Simulation summary

Pd5InSi (P4/mmm, no. 123); r²SCAN; compression modulus 168 GPa